{"compound": "BaNb2O6 (barium metaniobate)", "space_group": "#51", "method": "r²SCAN", "volume of the conventional unit cell (18 atoms) [Å³]": 253.8}
{"compound": "Rb2AuNbS4", "space_group": "#11", "method": "r2SCAN+rVV10", "unit-cell volume (16 atoms) [Å³]": 463.0}
{"compound": "SrGa2O4", "space_group": "Fd-3m", "method": "HSE06", "cell volume (56 atoms) [Å³]": 700.7, "volume per atom [Å³]": 12.51}
{"compound": "BiTiO3", "space_group": "#167", "method": "vdW-DF3-opt2", "conventional cell volume (hexagonal axes, 30 atoms) [Å³]": 363.2, "volume per atom [Å³]": 12.11}
{"compound": "Sr6In2O", "space_group": "#225", "method": "HSE12s", "cell volume V (Z = 4) [Å³]": 1233}
{"compound": "V6CrMo3Al2", "space_group": "#107", "method": "SevenNet-l3i5 (machine-learned potential)", "unit cell volume (Z = 2) [Å³]": 342.6, "volume per atom [Å³]": 14.28}
{"compound": "full-Heusler HfPd2In", "method": "r2SCAN+D3(BJ)-ATM", "unit-cell volume (Z = 4) [Å³]": 278.0, "volume per atom [Å³]": 17.38}
{"compound": "PbAl2O4 (lead aluminate)", "space_group": "#40", "method": "PBE", "cell volume V (28 atoms) [Å³]": 409.9, "volume per atom [Å³]": 14.64}
{"compound": "SrTaNO2", "space_group": "Ima2", "method": "HSE06", "unit cell volume [Å³]": 260.9, "number of formula units Z": 4, "volume per atom [Å³]": 13.04}
{"compound": "BaLaF5", "space_group": "#15", "method": "BEEF-vdW", "volume of the conventional unit cell [Å³]": 489.1, "number of formula units Z": 4}
{"compound": "Li3RhO4", "space_group": "#139", "method": "MACE-MPA-0 (machine-learned potential)", "cell volume (16 atoms) [Å³]": 178.5}
{"compound": "BaRu2B2", "space_group": "#139", "method": "r²SCAN", "cell volume (Z = 2) [Å³]": 180.8}
{"compound": "Fe6Ga2N", "space_group": "#123", "method": "PBEsol", "volume of the unit cell [Å³]": 96.70, "number of formula units Z": 1}
{"compound": "CaNi4O8", "space_group": "#166", "method": "r²SCAN", "conventional cell volume (hexagonal axes, Z = 3) [Å³]": 464.8}
{"compound": "Hf2PdN", "space_group": "#166", "method": "PBEsol", "unit cell volume (hexagonal axes, Z = 3) [Å³]": 178.8}
{"compound": "diamond-cubic Ge", "space_group": "Fd-3m", "method": "LDA", "cell volume (8 atoms) [Å³]": 174.6, "volume per atom [Å³]": 21.82}
{"compound": "InYTe2", "space_group": "#160", "method": "HSE06", "cell volume V (hexagonal axes, 12 atoms) [Å³]": 414.2}
{"compound": "CdNiF6", "space_group": "#149", "method": "r2SCAN+U", "cell volume [Å³]": 99.60, "number of formula units Z": 1}
{"compound": "MoIr5", "space_group": "P2/m", "method": "r²SCAN", "unit cell volume (Z = 1) [Å³]": 86.21}
{"compound": "Bi3GaO", "space_group": "#221", "method": "r²SCAN", "unit cell volume (Z = 1) [Å³]": 122.2}
{"compound": "PtAgO2", "space_group": "P2/m", "method": "MACE-MPA-0 (machine-learned potential)", "volume of the conventional unit cell (Z = 2) [Å³]": 113.5}
{"compound": "Ti2Ta2GeSi", "space_group": "#99", "method": "SevenNet-l3i5 (machine-learned potential)", "unit cell volume (6 atoms) [Å³]": 95.12}
{"compound": "Cd3In", "space_group": "Pm-3m", "method": "PBEsol", "unit cell volume [Å³]": 87.94, "number of formula units Z": 1}
{"compound": "Ba2PbWO6", "space_group": "#148", "method": "HSE06", "volume of the conventional unit cell (hexagonal axes) [Å³]": 483.3, "number of formula units Z": 3}